{"formula": "Zr₀.₈₈₆Hf₀.₁₁₄S₂", "sg": "P3̄m1", "case": "substitutionally disordered alloy", "xc": "r2SCAN+rVV10", "mean nearest neighbour distances (Hf–S) [Å]": 2.54, "mean nearest neighbour distances (Zr–S) [Å]": 2.57}
{"formula": "Cd0.367Mg0.633CN2", "sg": "R-3m", "case": "random alloy", "xc": "r2SCAN", "mean nearest neighbour distances (Cd–N) [Å]": 2.36, "mean nearest neighbour distances (Mg–N) [Å]": 2.21}
{"formula": "Ti₀.₅Al₀.₅B₂", "sg": "P6/mmm", "case": "substitutionally disordered alloy", "xc": "r2SCAN", "mean nearest neighbour distances (Al–B) [Å]": 2.38, "mean nearest neighbour distances (Ti–B) [Å]": 2.38}
{"formula": "Ta₂V₀.₇₅Co₀.₂₅O₆", "sg": "P4₂/mnm", "case": "substitutionally disordered alloy", "xc": "r2SCAN+U", "mean nearest neighbour distances (V–O) [Å]": 2.12, "mean nearest neighbour distances (Co–O) [Å]": 2.12}
{"formula": "Cu₃As₀.₃₇₅Sb₀.₆₂₅Se₄", "sg": "I4̄2m", "case": "substitutionally disordered alloy", "xc": "r2SCAN", "mean nearest neighbour distances (As–Se) [Å]": 2.48, "mean nearest neighbour distances (Sb–Se) [Å]": 2.60}
{"formula": "In₀.₁Y₀.₉TaO₄", "sg": "P2/c", "case": "substitutionally disordered alloy", "xc": "r2SCAN", "mean nearest neighbour distances (Y–O) [Å]": 2.38, "mean nearest neighbour distances (In–O) [Å]": 2.39}
{"formula": "Mo₀.₂₅V₀.₇₅", "sg": "Im3̄m", "case": "substitutionally disordered alloy", "xc": "r2SCAN", "mean nearest neighbour distances (V–V) [Å]": 2.61, "mean nearest neighbour distances (V–Mo) [Å]": 2.62, "mean nearest neighbour distances (Mo–Mo) [Å]": 2.65}
{"formula": "AgAlSe₁.₇₉₂S₀.₂₀₈", "sg": "I4̄2d", "case": "substitutionally disordered alloy", "xc": "r2SCAN", "mean nearest neighbour distances (Ag–S) [Å]": 2.56, "mean nearest neighbour distances (Ag–Se) [Å]": 2.67, "mean nearest neighbour distances (Al–S) [Å]": 2.28, "mean nearest neighbour distances (Al–Se) [Å]": 2.39}
{"formula": "ScAgAu₃", "sg": "I4/m", "case": "substitutionally disordered alloy", "xc": "r2SCAN", "mean nearest neighbour distances (Sc–Ag) [Å]": 2.97, "mean nearest neighbour distances (Sc–Au) [Å]": 2.91, "mean nearest neighbour distances (Ag–Ag) [Å]": 2.91, "mean nearest neighbour distances (Ag–Au) [Å]": 2.91, "mean nearest neighbour distances (Au–Au) [Å]": 2.95}
{"formula": "AgInS₁.₂₅Te₀.₇₅", "sg": "I4̄2d", "case": "substitutionally disordered alloy", "xc": "r2SCAN+rVV10", "mean nearest neighbour distances (Ag–Te) [Å]": 2.79, "mean nearest neighbour distances (Ag–S) [Å]": 2.55, "mean nearest neighbour distances (In–Te) [Å]": 2.77, "mean nearest neighbour distances (In–S) [Å]": 2.50}
{"formula": "W₀.₇₅Nb₀.₂₅S₂", "sg": "R3m", "case": "substitutionally disordered alloy", "xc": "r2SCAN+rVV10", "mean nearest neighbour distances (Nb–S) [Å]": 2.46, "mean nearest neighbour distances (W–S) [Å]": 2.41}